Q: What does r²SCAN+rVV10 give for Cu7TlS in P4/nmm?
A: The modulus of rigidity is 31 GPa and the Young's modulus of elasticity is 81 GPa.

Q: What does r2SCAN meta-GGA give for Sc$_{3}$IrZn$_{2}$ in Cmmm?
A: The modulus of rigidity is 50.8 GPa, the Young's modulus of elasticity is 131 GPa, the Poisson's coefficient ν is 0.29, the crystallographic density D$_{x}$ is 7.14 g/cm³, the bulk modulus under hydrostatic loading is 105 GPa and the universal anisotropy index A^U is 1.9.

Task: estimate the r2SCAN meta-GGA result for ErCrCoSi2 in P4/nmm.
Answer: modulus of rigidity 93 GPa and Young's modulus of elasticity 226 GPa

Q: What does r²SCAN+rVV10 give for C22H18Cu4I4N4S2 in P-1?
A: The modulus of rigidity is 6.8 GPa, the Young's modulus of elasticity is 17.3 GPa, the Poisson's coefficient ν is 0.28, the crystallographic density D$_{x}$ is 2.79 g/cm³, the bulk modulus under hydrostatic loading is 11.2 GPa and the universal anisotropy index A^U is 4.2.

Q: What does r2SCAN meta-GGA give for MgAg$_{6}$Ge in P4/mmm?
A: The modulus of rigidity is 19.8 GPa, the Young's modulus of elasticity is 55.4 GPa, the Poisson's coefficient ν is 0.40, the crystallographic density D$_{x}$ is 8.87 g/cm³, the bulk modulus under hydrostatic loading is 91.1 GPa and the universal anisotropy index A^U is 7.2.

Q: What does r2SCAN meta-GGA give for Zr$_{3}$Fe$_{2}$Zn$_{3}$ in P$\bar{6}$2m?
A: The modulus of rigidity is 49.1 GPa, the Young's modulus of elasticity is 128 GPa, the Poisson's coefficient ν is 0.30, the crystallographic density D$_{x}$ is 7.06 g/cm³, the bulk modulus under hydrostatic loading is 107 GPa and the universal anisotropy index A^U is 0.54.

Q: What does r2SCAN meta-GGA give for HfIrAl in Pnma?
A: The modulus of rigidity is 40.6 GPa, the Young's modulus of elasticity is 113 GPa, the Poisson's coefficient ν is 0.39, the crystallographic density D$_{x}$ is 12.9 g/cm³, the bulk modulus under hydrostatic loading is 177 GPa and the universal anisotropy index A^U is 5.2.

Q: What does r2SCAN meta-GGA give for BiInO$_{3}$ in Pnma?
A: The modulus of rigidity is 60.4 GPa, the Young's modulus of elasticity is 159 GPa, the Poisson's coefficient ν is 0.32, the crystallographic density D$_{x}$ is 8.99 g/cm³, the bulk modulus under hydrostatic loading is 148 GPa and the universal anisotropy index A^U is 0.14.

Task: estimate the r²SCAN+rVV10 result for In$_{2}$Ga$_{2}$GeSiAs$_{4}$ in Imm2.
Answer: modulus of rigidity 41 GPa and Young's modulus of elasticity 102 GPa

Q: What does r2SCAN meta-GGA give for Sr$_{3}$Ir$_{7}$Zn$_{2}$ in R$\bar{3}$m?
A: The modulus of rigidity is 55.4 GPa, the Young's modulus of elasticity is 149 GPa, the Poisson's coefficient ν is 0.35, the crystallographic density D$_{x}$ is 13.2 g/cm³ and the bulk modulus under hydrostatic loading is 161 GPa.

Task: estimate the r2SCAN meta-GGA result for SrAu2O4 in I41/a.
Answer: modulus of rigidity 45.1 GPa, Young's modulus of elasticity 119 GPa, Poisson's coefficient ν 0.32, crystallographic density D$_{x}$ 9.22 g/cm³, bulk modulus under hydrostatic loading 105 GPa and universal anisotropy index A^U 0.99

Q: What does r²SCAN+U+rVV10 give for O1-CoO2 in P-3m1?
A: The modulus of rigidity is 44 GPa and the Young's modulus of elasticity is 111 GPa.

Task: estimate the r²SCAN+rVV10 result for Mn$_{2}$SiTe$_{4}$ in Pccm.
Answer: modulus of rigidity 9 GPa and Young's modulus of elasticity 23 GPa

Task: estimate the r²SCAN+rVV10 result for BaSrCa2Te4 in P2/m.
Answer: modulus of rigidity 23.2 GPa, Young's modulus of elasticity 57.8 GPa, Poisson's coefficient ν 0.25, crystallographic density D$_{x}$ 4.71 g/cm³, bulk modulus under hydrostatic loading 37.8 GPa and universal anisotropy index A^U 0.88

Task: estimate the r2SCAN meta-GGA result for LiReO4 in P3121.
Answer: modulus of rigidity 4 GPa and Young's modulus of elasticity 10 GPa

Task: estimate the r²SCAN+rVV10 result for K$_{2}$P$_{3}$ in Fmmm.
Answer: modulus of rigidity 11.4 GPa, Young's modulus of elasticity 28.9 GPa, Poisson's coefficient ν 0.27, crystallographic density D$_{x}$ 2.03 g/cm³, bulk modulus under hydrostatic loading 20.9 GPa and universal anisotropy index A^U 0.28

Task: estimate the r2SCAN meta-GGA result for YAg$_{2}$Ga$_{2}$ in I4/mmm.
Answer: modulus of rigidity 30.9 GPa, Young's modulus of elasticity 83.1 GPa, Poisson's coefficient ν 0.35, crystallographic density D$_{x}$ 7.54 g/cm³, bulk modulus under hydrostatic loading 90.6 GPa and universal anisotropy index A^U 0.29

Task: estimate the r²SCAN+rVV10 result for Zr$_{2}$P$_{3}$S in P4mm.
Answer: modulus of rigidity 77 GPa and Young's modulus of elasticity 194 GPa

Q: What does r2SCAN meta-GGA give for NdCuO3 in Pbcm?
A: The modulus of rigidity is 62 GPa and the Young's modulus of elasticity is 161 GPa.

Q: What does r²SCAN+rVV10 give for C$_{20}$H$_{24}$N$_{2}$ in P$\bar{1}$?
A: The modulus of rigidity is 4.2 GPa, the Young's modulus of elasticity is 11.2 GPa, the Poisson's coefficient ν is 0.32, the crystallographic density D$_{x}$ is 1.21 g/cm³, the bulk modulus under hydrostatic loading is 9.7 GPa and the universal anisotropy index A^U is 6.3.

Q: What does r2SCAN meta-GGA give for Ca$_{12}$Cu$_{6}$Al in Im$\bar{3}$?
A: The modulus of rigidity is 12.9 GPa, the Young's modulus of elasticity is 33.7 GPa, the Poisson's coefficient ν is 0.30, the crystallographic density D$_{x}$ is 2.75 g/cm³, the bulk modulus under hydrostatic loading is 28.5 GPa and the universal anisotropy index A^U is 0.03.

Q: What does r²SCAN+rVV10 give for orthorhombic Cu2HgSnTe2S2 in #42?
A: The modulus of rigidity is 19.5 GPa, the Young's modulus of elasticity is 52.8 GPa, the Poisson's coefficient ν is 0.35, the crystallographic density D$_{x}$ is 6.31 g/cm³, the bulk modulus under hydrostatic loading is 59.5 GPa and the universal anisotropy index A^U is 0.86.

Q: What does r²SCAN+rVV10 give for TaTe$_{2}$ in C2/m?
A: The modulus of rigidity is 19.5 GPa, the Young's modulus of elasticity is 49.4 GPa, the Poisson's coefficient ν is 0.26, the crystallographic density D$_{x}$ is 8.76 g/cm³, the bulk modulus under hydrostatic loading is 29.0 GPa and the universal anisotropy index A^U is 6.9.
As measured, TaTe2 (phase not stated) has a density of 9.4 g/cm³ (monoclinic).

Q: What does r2SCAN meta-GGA give for Y$_{4}$CoRh in C2/c?
A: The modulus of rigidity is 16.8 GPa, the Young's modulus of elasticity is 45.8 GPa, the Poisson's coefficient ν is 0.37, the crystallographic density D$_{x}$ is 5.75 g/cm³, the bulk modulus under hydrostatic loading is 56.4 GPa and the universal anisotropy index A^U is 4.5.